Computed values

According to DFT (r2SCAN), AgIn2AsS4 (space group Pmn21) has a volume of the unit cell of 390.3 Å³ and a number of formula units Z of 2.
At the DFT (r2SCAN) level, LaIr₂B₂ (lanthanum iridium boride) (space group Fddd) shows a volume of the unit cell (Z = 8) of 613.2 Å³ and a volume per atom of 15.33 Å³.
According to CHGNet 0.3.0 (machine-learned potential), franklinite (Fe₂ZnO₄) (remark: not the ground state) has a volume of the unit cell of 624.5 Å³ and a number of atoms in the cell of 56.
According to r²SCANh, PdBiO₂Br (space group I4mm) has a volume of the unit cell (Z = 2) of 185.5 Å³ and a volume per atom of 18.55 Å³.
At the DFT (r2SCAN) level, Ti3Au5 (space group P4/mmm) shows a volume of the unit cell (8 atoms) of 135.8 Å³ and a volume per atom of 16.97 Å³.
According to DFT (r2SCAN), InVO₂ (indium vanadium oxide) (space group C2/m) has a volume of the unit cell of 103.9 Å³ and a number of formula units Z of 2.
At the EAM (force field) level, AgCu2Al2 (space group P4/mbm) shows a volume of the unit cell of 155.4 Å³ and a number of atoms in the cell of 10.
At the DFT (PBEsol) level, Y₃O₄I (space group P4/mmm) shows a volume of the unit cell of 139.7 Å³, a number of formula units Z of 1 and a volume per atom of 17.47 Å³.
According to DFT (r2SCAN), RbAg₄Br₅ (rubidium silver bromide) (space group I4̄) has a volume of the unit cell (Z = 2) of 674.6 Å³ and a volume per atom of 33.73 Å³.
According to PET-OMAD-S (machine-learned potential), Pb6Zn2S3Se5 (space group Pm) has a volume of the unit cell of 423.1 Å³ and a number of formula units Z of 1.
According to PET-OMat-S (machine-learned potential), Cr₃Nb₂WN₆ (chromium niobium tungsten nitride) (space group Cmmm) has a volume of the unit cell of 237.9 Å³, a number of atoms in the cell of 24 and a volume per atom of 9.913 Å³.
At the r²SCAN+rVV10 level, Pt₂MnAsF₃ (space group Imma) shows a volume of the unit cell (140 atoms) of 2225 Å³.